Task: estimate the r²SCAN+DMFT at 600 K with a fixed double counting, paramagnetic result for Ge3 Ru8 Sn1 Ti1 V3 (Pm-3m, No. 221) (double counting: fixed, bands: r2scan, kelvin: 600).
Answer: energy gap from paramagnetic DMFT 0.0 eV, largest screened local moment along one axis from paramagnetic DMFT 0.90 μB and highest DMFT-calculated instantaneous local moment along the quantization axis 1.94 μB

Q: What does r²SCAN+rVV10 give for Ce1 Cs2 Se4 Y1 (P-3m1, No. 164)?
A: The enthalpy of formation is -2.03 eV/atom.